Simulation summary

At the PET-MAD-S 1.6 (machine-learned potential) level, orthorhombic AsIn₆Sb₅ in Pmm2 shows a cell volume V (Z = 1) of 405.4 Å³. According to hybrid DFT (HSE06), Li2ZnGeS4 in I-42m has a cell volume V (16 atoms) of 317.1 Å³ and a volume per atom of 19.82 Å³. At the DFT (r2SCAN) level, orthorhombic F₄KNp in Cmmm shows a cell volume V (12 atoms) of 201.2 Å³ and a volume per atom of 16.77 Å³. At the PET-OMat-S (machine-learned potential) level, rhombohedral NiPdSi₄ in R3̄m (remark: doubtful: it relaxed to a cell whose proportions differ from the given one's by over 8%) shows a cell volume V (hexagonal axes) of 267.1 Å³ and a number of atoms in the cell of 18. At the DFT (PBEsol) level, hexagonal RbS₂Yb in P6₃/mmc shows a cell volume V of 203.2 Å³ and a number of formula units Z of 2. According to DFT (r2SCAN), cubic CoSiV₆ in Pm3̄ has a cell volume V (8 atoms) of 100.5 Å³. According to DFT (PBEsol), orthorhombic Hf₂MoSi₈W in Cmm2 has a cell volume V of 349.1 Å³, a number of formula units Z of 2 and a volume per atom of 14.54 Å³. According to vdW-DF3-opt1, β-moly disilicide has a cell volume V of 121.4 Å³ and a number of formula units Z of 3. At the DFT (PBEsol) level, monoclinic ordered Ge₀.₇₅Si₀.₂₅O₂ in C2/m shows a cell volume V (24 atoms) of 215.7 Å³. According to r2SCAN+U, PtTi2O6 in Pnma has a cell volume V of 416.5 Å³ and a number of atoms in the cell of 36. According to PET-OMATPES (a learned potential that was trained on r2SCAN), at its own relaxed structure and not DFT's, Rh2TiSn in I4/mmm has a cell volume V of 124.6 Å³, a number of formula units Z of 2 and a volume per atom of 15.57 Å³. At the DFT (PBEsol) level, tetragonal Co₁₂Ga₃Ir in P4/mmm shows a cell volume V of 178.0 Å³ and a number of atoms in the cell of 16. At the SevenNet-0 (machine-learned potential) level, rhombohedral GeO₅Zn₄ in R3m shows a cell volume V (hexagonal axes) of 393.0 Å³, a number of formula units Z of 3 and a volume per atom of 13.10 Å³. At the PET-OMat-S (machine-learned potential) level, B2 NiMn in Pm-3m shows a cell volume V (Z = 1) of 24.71 Å³ and a volume per atom of 12.35 Å³. At the DFT (PBEsol) level, Zn3CdTe4 in P-43m shows a cell volume V of 233.8 Å³ and a number of formula units Z of 1. At the DFT (r2SCAN) level, orthorhombic HfO₂ (hafnium dioxide) in Pnma shows a cell volume V (12 atoms) of 140.3 Å³ and a volume per atom of 11.69 Å³. According to SevenNet-l3i5 (machine-learned potential), Y2S2Te in I41md has a cell volume V (Z = 4) of 736.3 Å³. According to DFT (r2SCAN), Pd2GaAl2 in P-3m1 has a cell volume V (Z = 1) of 79.90 Å³. According to MACE-MPA-0 (machine-learned potential), CaCoO in P42/mmc has a cell volume V (6 atoms) of 93.76 Å³. At the DFT (r2SCAN) level, monoclinic C₂N₂NbTi₅ in C2 shows a cell volume V of 235.3 Å³ and a number of atoms in the cell of 20. At the DFT (r2SCAN) level, BaMgB2O5 in C2 shows a cell volume V of 236.2 Å³ and a number of formula units Z of 2. According to DFT (r2SCAN), rhombohedral Ba₃P₄Y₂ in R3 has a cell volume V (hexagonal axes, Z = 9) of 2416 Å³. At the Stillinger-Weber (force field) level, monoclinic ordered Zn₀.₆Cd₀.₄S₀.₄Te₀.₆ in Cm shows a cell volume V (20 atoms) of 535.0 Å³. At the DFT (PBEsol) level, tistarite (titanium sesquioxide) shows a cell volume V (hexagonal axes, Z = 6) of 305.8 Å³. At the DFT (r2SCAN) level, orthorhombic MnSiY in Pnma shows a cell volume V of 230.3 Å³, a number of formula units Z of 4 and a volume per atom of 19.19 Å³. According to DFT (r2SCAN), trigonal GeLaO₆Ta in P312 has a cell volume V of 119.2 Å³ and a number of atoms in the cell of 9. According to MACE-MPA-0 (machine-learned potential), monoclinic ordered LiTa₀.₅Nb₀.₅O₃ in C2 has a cell volume V of 252.9 Å³, a number of atoms in the cell of 20 and a volume per atom of 12.64 Å³. At the PET-OMAD-S (machine-learned potential) level, D022 TiAl3 in I4/mmm shows a cell volume V (8 atoms) of 124.8 Å³. At the DFT (PBEsol) level, tetragonal NiPdSn₂ in P4/mmm shows a cell volume V of 67.77 Å³, a number of atoms in the cell of 4 and a volume per atom of 16.94 Å³. At the DFT (PBEsol) level, monoclinic Hf₅Sr in P2/m shows a cell volume V (6 atoms) of 144.2 Å³. At the r2SCAN+rVV10 level, monoclinic Cs₂Se₄Te in C2/m shows a cell volume V of 491.7 Å³ and a number of formula units Z of 2. At the Stillinger-Weber (force field) level, trigonal S₇SeZn₈ in P3m1 shows a cell volume V of 322.9 Å³ and a number of formula units Z of 1.